Calculated properties

compound; symmetry; system; method; remark; result
TiInSbO6; #163; free carriers (electrons); r²SCAN with spin–orbit coupling; -; "thermoelectric power at 600 K and a carrier density of 1e+18 cm⁻³ -734 uV/K; thermoelectric power at 600 K and a carrier density of 1e+19 cm⁻³ -536 uV/K; thermoelectric power at 600 K and a carrier density of 1e+20 cm⁻³ -347 uV/K; thermoelectric power at 600 K and a carrier density of 1e+21 cm⁻³ -184 uV/K"
ScRhF6; R-3; holes; r²SCAN with spin–orbit coupling; The holes are so heavy that they may hop rather than move in bands, which the calculation assumes; "thermoelectric power at 600 K and a carrier density of 1e+18 cm⁻³ 875 uV/K; thermoelectric power at 600 K and a carrier density of 1e+19 cm⁻³ 677 uV/K; thermoelectric power at 600 K and a carrier density of 1e+20 cm⁻³ 478 uV/K; thermoelectric power at 600 K and a carrier density of 1e+21 cm⁻³ 280 uV/K"
V4Ag2SrO12; #125; free carriers (electrons); HSE06 with spin–orbit coupling; The electrons are so heavy that they may hop rather than move in bands, which the calculation assumes; "thermoelectric power at 600 K and a carrier density of 1e+18 cm⁻³ -799 uV/K; thermoelectric power at 600 K and a carrier density of 1e+19 cm⁻³ -601 uV/K; thermoelectric power at 600 K and a carrier density of 1e+20 cm⁻³ -402 uV/K; thermoelectric power at 600 K and a carrier density of 1e+21 cm⁻³ -203 uV/K"
BiSe2; #12; p-type carriers; HSE06 with spin–orbit coupling; -; "thermoelectric power at 600 K and a carrier density of 1e+18 cm⁻³ 391 uV/K; thermoelectric power at 600 K and a carrier density of 1e+19 cm⁻³ 436 uV/K; thermoelectric power at 600 K and a carrier density of 1e+20 cm⁻³ 252 uV/K; thermoelectric power at 600 K and a carrier density of 1e+21 cm⁻³ 92 uV/K"
ordered Mg0.25Cd0.25Zn0.5O; #121; free carriers (electrons); r²SCAN with spin–orbit coupling; -; "thermoelectric power at 600 K and a carrier density of 1e+18 cm⁻³ -397 uV/K; thermoelectric power at 600 K and a carrier density of 1e+19 cm⁻³ -208 uV/K; thermoelectric power at 600 K and a carrier density of 1e+20 cm⁻³ -70 uV/K"
NaH2AsO4·H2O; #11; free carriers (electrons); HSE06 with spin–orbit coupling; -; "thermoelectric power at 600 K and a carrier density of 1e+18 cm⁻³ -503 uV/K; thermoelectric power at 600 K and a carrier density of 1e+19 cm⁻³ -307 uV/K; thermoelectric power at 600 K and a carrier density of 1e+20 cm⁻³ -132 uV/K"
PbLi3KO4; #2; free carriers (electrons); HSE06 with spin–orbit coupling; -; "thermoelectric power at 600 K and a carrier density of 1e+18 cm⁻³ -502 uV/K; thermoelectric power at 600 K and a carrier density of 1e+19 cm⁻³ -306 uV/K; thermoelectric power at 600 K and a carrier density of 1e+20 cm⁻³ -131 uV/K"
NbLa3O7; #63; free carriers (electrons); r²SCAN with spin–orbit coupling; -; "thermoelectric power at 600 K and a carrier density of 1e+18 cm⁻³ -727 uV/K; thermoelectric power at 600 K and a carrier density of 1e+19 cm⁻³ -528 uV/K; thermoelectric power at 600 K and a carrier density of 1e+20 cm⁻³ -330 uV/K; thermoelectric power at 600 K and a carrier density of 1e+21 cm⁻³ -132 uV/K"
Zn2CaSb2; #164; p-type carriers; r²SCAN with spin–orbit coupling; The undoped crystal's own electrons and holes change the coefficient by 10 μV/K or more up to 10¹⁹ per cm³ at 300 K, up to 10¹⁹ at 600 K and up to 10²⁰ at 900 K, and the second set's often at heavier doping and lower temperature too. Those values, of which some even have their sign reversed, hang on the overlap, and on giving electrons and holes the same relaxation time. r2SCAN can close a real gap. HSE06 gives these bands a gap of 0.27 eV; "thermoelectric power at 600 K and a carrier density of 1e+18 cm⁻³ -77 uV/K; thermoelectric power at 600 K and a carrier density of 1e+19 cm⁻³ -27 uV/K; thermoelectric power at 600 K and a carrier density of 1e+20 cm⁻³ 101 uV/K"
GeO2; #40; free carriers (electrons); HSE06 with spin–orbit coupling; -; "thermoelectric power at 600 K and a carrier density of 1e+18 cm⁻³ -490 uV/K; thermoelectric power at 600 K and a carrier density of 1e+19 cm⁻³ -295 uV/K; thermoelectric power at 600 K and a carrier density of 1e+20 cm⁻³ -121 uV/K"
Y2GeTaN5; Cmc21; electrons; HSE06 with spin–orbit coupling; -; "thermoelectric power at 600 K and a carrier density of 1e+18 cm⁻³ -497 uV/K; thermoelectric power at 600 K and a carrier density of 1e+19 cm⁻³ -302 uV/K; thermoelectric power at 600 K and a carrier density of 1e+20 cm⁻³ -130 uV/K"
YOF; Pnma; electrons; r²SCAN with spin–orbit coupling; -; "thermoelectric power at 600 K and a carrier density of 1e+18 cm⁻³ -827 uV/K; thermoelectric power at 600 K and a carrier density of 1e+19 cm⁻³ -629 uV/K; thermoelectric power at 600 K and a carrier density of 1e+20 cm⁻³ -431 uV/K; thermoelectric power at 600 K and a carrier density of 1e+21 cm⁻³ -233 uV/K"
Ba2CaB2O6; #12; free carriers (electrons); r²SCAN with spin–orbit coupling; -; "thermoelectric power at 600 K and a carrier density of 1e+18 cm⁻³ -566 uV/K; thermoelectric power at 600 K and a carrier density of 1e+19 cm⁻³ -369 uV/K; thermoelectric power at 600 K and a carrier density of 1e+20 cm⁻³ -183 uV/K; thermoelectric power at 600 K and a carrier density of 1e+21 cm⁻³ -56 uV/K"
Bi2Ca2O2S3; #12; free carriers (electrons); HSE06 with spin–orbit coupling; -; "thermoelectric power at 600 K and a carrier density of 1e+18 cm⁻³ -666 uV/K; thermoelectric power at 600 K and a carrier density of 1e+19 cm⁻³ -468 uV/K; thermoelectric power at 600 K and a carrier density of 1e+20 cm⁻³ -269 uV/K; thermoelectric power at 600 K and a carrier density of 1e+21 cm⁻³ -70 uV/K"
Mo5Cu4O17; #2; free carriers (electrons); HSE06 with spin–orbit coupling; The electrons are so heavy that they may hop rather than move in bands, which the calculation assumes; "thermoelectric power at 600 K and a carrier density of 1e+18 cm⁻³ -740 uV/K; thermoelectric power at 600 K and a carrier density of 1e+19 cm⁻³ -542 uV/K; thermoelectric power at 600 K and a carrier density of 1e+20 cm⁻³ -344 uV/K; thermoelectric power at 600 K and a carrier density of 1e+21 cm⁻³ -152 uV/K"
AlCoFeTi; #216; free carriers (electrons); HSE06 with spin–orbit coupling; -; "thermoelectric power at 600 K and a carrier density of 1e+18 cm⁻³ -794 uV/K; thermoelectric power at 600 K and a carrier density of 1e+19 cm⁻³ -595 uV/K; thermoelectric power at 600 K and a carrier density of 1e+20 cm⁻³ -398 uV/K; thermoelectric power at 600 K and a carrier density of 1e+21 cm⁻³ -206 uV/K"
cubic NiP2; -; free carriers (electrons); HSE06 with spin–orbit coupling; -; "thermoelectric power at 600 K and a carrier density of 1e+18 cm⁻³ 111 uV/K; thermoelectric power at 600 K and a carrier density of 1e+19 cm⁻³ 106 uV/K; thermoelectric power at 600 K and a carrier density of 1e+20 cm⁻³ 44 uV/K; thermoelectric power at 600 K and a carrier density of 1e+21 cm⁻³ -83 uV/K"
hexagonal GeSb4Te7; P-3m1; holes; HSE06 with spin–orbit coupling; -; "thermoelectric power at 600 K and a carrier density of 1e+18 cm⁻³ 113 uV/K; thermoelectric power at 600 K and a carrier density of 1e+19 cm⁻³ 231 uV/K; thermoelectric power at 600 K and a carrier density of 1e+20 cm⁻³ 154 uV/K"
alumotantite (TaAlO4); -; free carriers (electrons); HSE06 with spin–orbit coupling; -; "thermoelectric power at 600 K and a carrier density of 1e+18 cm⁻³ -684 uV/K; thermoelectric power at 600 K and a carrier density of 1e+19 cm⁻³ -486 uV/K; thermoelectric power at 600 K and a carrier density of 1e+20 cm⁻³ -290 uV/K; thermoelectric power at 600 K and a carrier density of 1e+21 cm⁻³ -106 uV/K"
HfS2; #227; free carriers (electrons); r²SCAN with spin–orbit coupling; The undoped crystal's own electrons and holes change the coefficient by 10 μV/K or more up to 10¹⁸ per cm³ at 900 K, and the second set's often at heavier doping and lower temperature too. Those values hang on the gap, and on giving electrons and holes the same relaxation time. r2SCAN usually makes a gap too narrow. HSE06 gives these bands a gap of 1.37 eV; "thermoelectric power at 600 K and a carrier density of 1e+18 cm⁻³ -516 uV/K; thermoelectric power at 600 K and a carrier density of 1e+19 cm⁻³ -320 uV/K; thermoelectric power at 600 K and a carrier density of 1e+20 cm⁻³ -145 uV/K; thermoelectric power at 600 K and a carrier density of 1e+21 cm⁻³ -49 uV/K"
La3SbS6; #36; p-type carriers; r²SCAN with spin–orbit coupling; -; "thermoelectric power at 600 K and a carrier density of 1e+18 cm⁻³ 721 uV/K; thermoelectric power at 600 K and a carrier density of 1e+19 cm⁻³ 522 uV/K; thermoelectric power at 600 K and a carrier density of 1e+20 cm⁻³ 323 uV/K"
NaSb; #14; p-type carriers; HSE06 with spin–orbit coupling; -; "thermoelectric power at 600 K and a carrier density of 1e+18 cm⁻³ 655 uV/K; thermoelectric power at 600 K and a carrier density of 1e+19 cm⁻³ 459 uV/K; thermoelectric power at 600 K and a carrier density of 1e+20 cm⁻³ 267 uV/K; thermoelectric power at 600 K and a carrier density of 1e+21 cm⁻³ 100 uV/K"
Al2SrGe2; #164; p-type carriers; HSE06 with spin–orbit coupling; -; "thermoelectric power at 600 K and a carrier density of 1e+18 cm⁻³ -81 uV/K; thermoelectric power at 600 K and a carrier density of 1e+19 cm⁻³ -70 uV/K; thermoelectric power at 600 K and a carrier density of 1e+20 cm⁻³ 41 uV/K; thermoelectric power at 600 K and a carrier density of 1e+21 cm⁻³ 54 uV/K"
ordered Ba0.75Sr0.25S; #65; free carriers (electrons); r²SCAN with spin–orbit coupling; -; "thermoelectric power at 600 K and a carrier density of 1e+18 cm⁻³ -593 uV/K; thermoelectric power at 600 K and a carrier density of 1e+19 cm⁻³ -396 uV/K; thermoelectric power at 600 K and a carrier density of 1e+20 cm⁻³ -206 uV/K; thermoelectric power at 600 K and a carrier density of 1e+21 cm⁻³ -66 uV/K"
Cs2U2O7; C2/m; electrons; r²SCAN with spin–orbit coupling; The undoped crystal's own electrons and holes change the coefficient by 10 μV/K or more up to 10¹⁸ per cm³ at 900 K, and the second set's often at heavier doping and lower temperature too. Those values hang on the gap, and on giving electrons and holes the same relaxation time. r2SCAN usually makes a gap too narrow. HSE06 gives these bands a gap of 2.96 eV; "thermoelectric power at 600 K and a carrier density of 1e+18 cm⁻³ -703 uV/K; thermoelectric power at 600 K and a carrier density of 1e+19 cm⁻³ -504 uV/K; thermoelectric power at 600 K and a carrier density of 1e+20 cm⁻³ -306 uV/K; thermoelectric power at 600 K and a carrier density of 1e+21 cm⁻³ -108 uV/K"
Zn2HgS3; #43; p-type carriers; r²SCAN with spin–orbit coupling; -; "thermoelectric power at 600 K and a carrier density of 1e+18 cm⁻³ 677 uV/K; thermoelectric power at 600 K and a carrier density of 1e+19 cm⁻³ 479 uV/K; thermoelectric power at 600 K and a carrier density of 1e+20 cm⁻³ 284 uV/K; thermoelectric power at 600 K and a carrier density of 1e+21 cm⁻³ 113 uV/K"
HfW2O8; P-3m1; electrons; r²SCAN with spin–orbit coupling; -; "thermoelectric power at 600 K and a carrier density of 1e+18 cm⁻³ -615 uV/K; thermoelectric power at 600 K and a carrier density of 1e+19 cm⁻³ -418 uV/K; thermoelectric power at 600 K and a carrier density of 1e+20 cm⁻³ -230 uV/K; thermoelectric power at 600 K and a carrier density of 1e+21 cm⁻³ -90 uV/K"
Ba5As2O2; Ima2; electrons; r²SCAN with spin–orbit coupling; -; "thermoelectric power at 600 K and a carrier density of 1e+18 cm⁻³ -482 uV/K; thermoelectric power at 600 K and a carrier density of 1e+19 cm⁻³ -291 uV/K; thermoelectric power at 600 K and a carrier density of 1e+20 cm⁻³ -146 uV/K; thermoelectric power at 600 K and a carrier density of 1e+21 cm⁻³ -62 uV/K"
Hf2TeS6; #12; p-type carriers; r²SCAN with spin–orbit coupling; The undoped crystal's own electrons and holes change the coefficient by 10 μV/K or more up to 10¹⁸ per cm³ at 900 K, and the second set's often at heavier doping and lower temperature too. Those values hang on the gap, and on giving electrons and holes the same relaxation time. r2SCAN usually makes a gap too narrow. HSE06 gives these bands a gap of 1.75 eV; "thermoelectric power at 600 K and a carrier density of 1e+18 cm⁻³ 692 uV/K; thermoelectric power at 600 K and a carrier density of 1e+19 cm⁻³ 494 uV/K; thermoelectric power at 600 K and a carrier density of 1e+20 cm⁻³ 297 uV/K; thermoelectric power at 600 K and a carrier density of 1e+21 cm⁻³ 107 uV/K"
IrScSr3O6; #167; free carriers (electrons); r²SCAN with spin–orbit coupling; -; "thermoelectric power at 600 K and a carrier density of 1e+18 cm⁻³ -702 uV/K; thermoelectric power at 600 K and a carrier density of 1e+19 cm⁻³ -504 uV/K; thermoelectric power at 600 K and a carrier density of 1e+20 cm⁻³ -307 uV/K; thermoelectric power at 600 K and a carrier density of 1e+21 cm⁻³ -124 uV/K"
TaCuF6; #148; free carriers (electrons); HSE06 with spin–orbit coupling; The electrons are so heavy that they may hop rather than move in bands, which the calculation assumes; "thermoelectric power at 600 K and a carrier density of 1e+18 cm⁻³ -882 uV/K; thermoelectric power at 600 K and a carrier density of 1e+19 cm⁻³ -684 uV/K; thermoelectric power at 600 K and a carrier density of 1e+20 cm⁻³ -485 uV/K; thermoelectric power at 600 K and a carrier density of 1e+21 cm⁻³ -285 uV/K"
LiBH4; #62; free carriers (electrons); HSE06 with spin–orbit coupling; -; "thermoelectric power at 600 K and a carrier density of 1e+18 cm⁻³ -789 uV/K; thermoelectric power at 600 K and a carrier density of 1e+19 cm⁻³ -591 uV/K; thermoelectric power at 600 K and a carrier density of 1e+20 cm⁻³ -393 uV/K; thermoelectric power at 600 K and a carrier density of 1e+21 cm⁻³ -202 uV/K"